Calculated properties

compound & functional & remark & vibrational entropy at 300 K [k_B per atom] & zero-point energy [meV/atom] \\
\hline
amorphous germanium-arsenic-tellurium-sulfur (7 at.% Ge, 7 at.% As, 43 at.% Te and 43 at.% S) & r2SCAN+rVV10 & a learned potential made the glass & 4.92 & 29.7 \\
amorphous Al37Si33B30 oxynitride with 24% N & r2SCAN+rVV10 & a learned potential made the glass & 1.47 & 109 \\
amorphous antimony-selenium (8 at.% Sb and 92 at.% Se) & r2SCAN+rVV10 & a learned potential made the glass & 5.44 & 23.4 \\
a-Si$_{23.8}$Zr$_{7.6}$P$_{1.7}$O$_{66.9}$ & r2SCAN+rVV10 & a learned potential made the glass & 1.89 & 96.3 \\
iron-zirconium-boron metallic glass (78 at.% Fe, 7 at.% Zr and 15 at.% B) & DFT-r2SCAN & a learned potential made the glass & 3.21 & 44.5 \\
amorphous Ge35Se38Te27 & r2SCAN+rVV10 & a learned potential made the glass & 5.14 & 25.0 \\
a-SiBC:H (8 at.% Si, 23 at.% B, 43 at.% C and 26 at.% H, 2.093 g/cc) & r2SCAN+rVV10 & a learned potential made the glass & 0.787 & 175 \\
a-Si$_{22.3}$O$_{55.6}$Li$_{22.1}$ & r2SCAN+rVV10 & a learned potential made the glass & 1.80 & 93.3 \\
amorphous Mg70Zn27Au3 & DFT-r2SCAN & a learned potential made the glass & 4.19 & 30.7 \\
amorphous silver-silicon-antimony-tellurium (5 at.% Ag, 23 at.% Si, 21 at.% Sb and 51 at.% Te) & r2SCAN+rVV10 & a learned potential made the glass & 5.26 & 26.2 \\
amorphous Sn72In23Ga5 oxide & r2SCAN+rVV10 & a learned potential made the glass & 2.42 & 67.4 \\
amorphous As25Se54Te21 & r2SCAN+rVV10 & a learned potential made the glass & 5.38 & 23.3 \\
a-Si$_{18.3}$Y$_{9}$La$_{6.5}$Zr$_{2.2}$O$_{64.1}$ & r2SCAN+rVV10 & a learned potential made the glass & 2.19 & 82.8 \\
amorphous Sb52Te48 & r2SCAN+rVV10 & a learned potential made the glass & 6.04 & 16.9 \\
a-Al$_{18.8}$Si$_{13}$La$_{6.5}$O$_{56.7}$N$_{4.9}$ & r2SCAN+rVV10 & a learned potential made the glass & 1.84 & 90.2 \\
a-Si$_{34.4}$Ba$_{6.1}$O$_{28.6}$N$_{30.9}$ & r2SCAN+rVV10 & a learned potential made the glass & 1.71 & 101 \\